DFT results

Compound, Symmetry, Theory, Result
Sr₄P₂ClBr, #10, HSE, unit-cell volume 249.7 Å³; number of formula units Z 1
Ca₂GaGeAs, #11, r²SCAN+rVV10, unit-cell volume (Z = 2) 255.3 Å³
Fe₅Co₂Ni, #131, SevenNet-0 (machine-learned potential), unit-cell volume 184.4 Å³; number of atoms in the cell 16
Ti₄Zn₂O, #227, r²SCAN, unit-cell volume (Z = 16) 1539 Å³
holmium manganite, #185, vdW-DF2, unit-cell volume 393.3 Å³; number of atoms in the cell 30
BaAl₂TiO₆, #155, MACE-MPA-0+D3(BJ) (machine-learned potential), "unit-cell volume (hexagonal axes, Z = 3) 328.1 Å³; volume per atom 10.94 Å³"
BaNiZnAl₂, #107, HSE, unit-cell volume 216.0 Å³; number of formula units Z 2
Cu₂InAlO₄, #164, GGA-PBE, unit-cell volume 97.53 Å³; number of atoms in the cell 8
AlRuO₃, #18, r²SCAN, unit-cell volume 184.6 Å³; number of atoms in the cell 20
LaZrNb₈, #129, GGA-PBE, unit-cell volume (Z = 2) 405.2 Å³
MgHg₄O₅, #82, MACE-MPA-0 (machine-learned potential), unit-cell volume 341.5 Å³; number of formula units Z 2
CaAu₂In, #225, r²SCAN, unit-cell volume 341.7 Å³; number of atoms in the cell 16
Na2CdPb, F-43m, GGA-PBEsol, unit-cell volume 394.3 Å³; number of formula units Z 4
Ca₂AgGa₇, #115, r²SCAN, unit-cell volume (Z = 1) 198.0 Å³; volume per atom 19.80 Å³
PtAu, #123, PW91, unit-cell volume 33.85 Å³; number of formula units Z 1; volume per atom 16.92 Å³
Ba2SH2, I4/mmm, PET-OMat-S+D3(BJ) (machine-learned potential), unit-cell volume (10 atoms) 224.5 Å³